{"formula": "CuPt-ordered GaAlAs2", "xc": "Boltzmann equation in the hybrid HSE06", "fraction of the lattice thermal conductivity due to wave-like tunneling at room temperature with the HSE06 hybrid functional [%]": 0.17, "max-to-min anisotropy ratio of the phonon thermal conductivity at room temperature from HSE06 BTE calculations": 1.18, "LTC in the most thermally resistive direction at room temperature from the phonon Boltzmann equation at the HSE06 level [W m⁻¹ K⁻¹]": 39.36, "mean fractional phonon linewidth ⟨Γ/ω⟩ at room temperature from HSE06 [%]": 0.3, "direction-averaged lattice thermal conductivity κ_lat at room temperature from the HSE06 phonon BTE [W m⁻¹ K⁻¹]": 44.16, "expt.": "Al0.5Ga0.5As (alloy, F-43m): thermal conductivity 11 W/(m K) (alloy)"}